Simulation summary

compound & symmetry & case & functional & result \\
\hline
CrOSe & C2/m & T = 300 K & DFT (r2SCAN) & cubic forces at classical thermal displacements percent of harmonic 17; four phonon percent of heat carrying phonons scattering 4; tunnelling percent of conductivity 0.00 \\
NaSn2VBr8 & P2/m & - & r2SCAN+U+rVV10 & energy above hull 67 meV/atom; density 4.30 g/cm³; formation energy with spin-orbit coupling -1.000 eV/atom \\
BaIrIn2 & Cmcm & - & DFT (r2SCAN) & quadrupole coupling size (In) 210 MHz; highest NQR line (In) 35.1 MHz \\
I4/mmm WSi2(001) on I4/m Zr5Te4(110) & - & - & r2SCAN+rVV10 & work of separation 1.79 J/m²; shortest distance across 2.67 Å; contact potential 1.06 eV \\